r2SCAN+D3(BJ) predicts that strontium lithium hafnium selenide (Sr2Li2HfSe5) (C2/m, monoclinic) has an E_f of -1.86 eV atom⁻¹.

r2SCAN predicts that ZrNiAl2 intermetallic (Pnma, orthorhombic) has an E_f of -0.64 eV atom⁻¹.

r2SCAN+rVV10 gives C15H15F2NO3 (P-1, triclinic) an E_f of -0.32 eV atom⁻¹.

PET-MAD-S 1.6+D3(BJ) (machine-learned potential) predicts that a sheet of Sb6S4Te5 (Cm, monoclinic) (1 ML) has an E_f of -0.13 eV atom⁻¹.

r2SCAN+rVV10 gives La8PtSe4S3 (R-3m, rhombohedral) an E_f of -2.21 eV atom⁻¹.

r2SCAN predicts that ordered Rb0.5K0.5PbSb (P4mm, tetragonal) has an E_f of -0.37 eV atom⁻¹.

When ZrO2 (P21/c) is measured, the formation enthalpy is -1100.6 kJ/mol (monoclinic, 298 K). r2SCAN gives monoclinic ZrO2 an E_f of -3.80 eV atom⁻¹.

r2SCAN gives ordered In0.25Ga0.5Al0.25As (I-4, tetragonal) an E_f of -0.48 eV atom⁻¹.

r2SCAN predicts that U2PH2Se (P-3m1, trigonal) has an E_f of -1.14 eV atom⁻¹.

r2SCAN predicts that hafnium molybdenum iron boride (Hf2MoFe5B2) (P4/mbm, tetragonal) has an E_f of -0.22 eV atom⁻¹.

r2SCAN predicts that Nb2Ni3Rh3 intermetallic (Pmmm, orthorhombic) has an E_f of -0.42 eV atom⁻¹.

vdW-DF3-opt2 predicts that Mg4RhPd2Ag intermetallic (R-3m, rhombohedral) has an E_f of -0.54 eV atom⁻¹.

r2SCAN+rVV10 gives BaTi(BO3)2 (P-31c, trigonal) an E_f of -3.09 eV atom⁻¹.

r2SCAN predicts that NbIrNiAl intermetallic (F-43m, cubic) has an E_f of -0.58 eV atom⁻¹.

r2SCAN gives post-perovskite CaIrO3 an E_f of -1.90 eV atom⁻¹.

r2SCAN predicts that strontium silver fluoride (SrAgF4) (I4/mcm, tetragonal) has an E_f of -2.77 eV atom⁻¹.

r2SCAN predicts that Sc8InSe6S6 (C2/m) has an E_f of -1.91 eV atom⁻¹.

r2SCAN+D4 gives Fe2BP3O12 (P6_3/m, hexagonal) an E_f of -2.27 eV atom⁻¹.

r2SCAN predicts that barium copper zinc germanide (Ba2Cu3ZnGe4) (P-4m2, tetragonal) has an E_f of -0.34 eV atom⁻¹.

r2SCAN predicts that CaCu2F8 (I422) has an E_f of -2.29 eV atom⁻¹.

r2SCAN predicts that La3Ni2Pd2Ge4 (Immm) has an E_f of -0.88 eV atom⁻¹.

r2SCAN+U gives BaNi2HfO6 (Pmna) an E_f of -2.27 eV atom⁻¹.

PET-OMat-S (machine-learned potential) predicts that TaNb3Pt intermetallic (Cm, monoclinic) has an E_f of -0.22 eV atom⁻¹.

SevenNet-0 (machine-learned potential) gives gadolinium sodium indium sulfide (Gd3Na2InS6) (C2/m, monoclinic) an E_f of -1.70 eV atom⁻¹.

PET-MAD-S 1.6 (machine-learned potential) gives Ba4Hg2BiAsSb2 (Pm, monoclinic) an E_f of -0.97 eV atom⁻¹.

PET-MAD-S 1.6 (machine-learned potential) gives V2Ga intermetallic (I4/mmm, tetragonal) an E_f of -0.23 eV atom⁻¹.

PBEsol gives strontium cobalt phosphide (SrCo5P2) (Immm, orthorhombic) an E_f of -0.48 eV atom⁻¹.

r2SCAN gives iron cobalt silicide (Fe6CoSi) (R-3m, rhombohedral) an E_f of -0.16 eV atom⁻¹.

r2SCAN predicts that cesium gold mercury selenide (CsAuHgSe2) (Cmme, orthorhombic) has an E_f of -0.66 eV atom⁻¹.

r2SCAN gives Ni3Cu intermetallic (Cmmm, orthorhombic) an E_f of 0.10 eV atom⁻¹.

r2SCAN gives strontium manganese platinum arsenide (Sr2MnPt3As4) (P-4m2, tetragonal) an E_f of -0.87 eV atom⁻¹.

PET-MAD-S 1.6 (machine-learned potential) gives Ti4PdPt3Ge4 (P-43m) an E_f of -0.88 eV atom⁻¹.